[hybrid DFT (HSE06)] Cu7Ti (Fm-3m, cubic) (remark: doubtful): volume of the conventional unit cell (32 atoms) = 410.4 Å³
[r2SCAN+D4] ZrCl (R-3m, rhombohedral): volume of the conventional unit cell (hexagonal axes, Z = 6) = 275.9 Å³
[r2SCAN+rVV10] PdAgCs2Cl5 (P4/mmm, tetragonal): volume of the conventional unit cell (9 atoms) = 261.0 Å³, volume per atom = 29.00 Å³
[r2SCAN+U+rVV10] FeCdI4 (I-4, tetragonal): volume of the conventional unit cell (12 atoms) = 469.7 Å³
[r2SCAN+U] V2O3F (C2, monoclinic): volume of the conventional unit cell = 502.1 Å³, number of formula units Z = 8
[PBE+D3(BJ)] GeS2 (P42/nmc): volume of the conventional unit cell = 131.2 Å³, number of atoms in the cell = 6
[DFT (r2SCAN)] Cu2PO4Cl (P21/c, monoclinic): volume of the conventional unit cell (Z = 4) = 431.4 Å³
[r2SCAN+rVV10] two-layer pseudowollastonite (CaSiO3): volume of the conventional unit cell (60 atoms) = 781.8 Å³
[HSE12s] GaVTa (Imma, orthorhombic): volume of the conventional unit cell (12 atoms) = 180.6 Å³
[DFT (r2SCAN)] B7C2N7 (R3m, rhombohedral): volume of the conventional unit cell (hexagonal axes, Z = 3) = 281.8 Å³
[DFT-PBE] HoRh3B (Pm-3m): volume of the conventional unit cell (Z = 1) = 73.50 Å³, volume per atom = 14.70 Å³
[DFT (LDA)] Sn2AuNi (P-3m1, trigonal): volume of the conventional unit cell (4 atoms) = 74.68 Å³, volume per atom = 18.67 Å³
[r2SCAN+rVV10] Hg2PtCl7 (P-1): volume of the conventional unit cell (Z = 2) = 501.6 Å³, volume per atom = 25.08 Å³
[MACE-MPA-0 (machine-learned potential)] Be3CoO4 (Amm2) (remark: not the ground state): volume of the conventional unit cell = 135.8 Å³, number of formula units Z = 2
[r2SCAN+rVV10] WZr (Pm-3m, cubic): volume of the conventional unit cell = 37.10 Å³, number of atoms in the cell = 2, volume per atom = 18.55 Å³
[DFT-PBEsol] hexagonal FeTe: volume of the conventional unit cell (4 atoms) = 69.31 Å³, volume per atom = 17.33 Å³